r2SCAN run on hafnium nickel tin half-Heusler finished: phonon frequency ω of the mode with the highest Raman intensity = 172 cm^-1, % of total integrated Raman intensity in the dominant peak = 74, absolute Raman efficiency of the dominant peak = 4600 ×10⁻⁹ per cm per sr, Raman scattering efficiency dS/dΩ summed over all modes = 6200 ×10⁻⁹ per cm per sr, average electronic dielectric constant = 18.42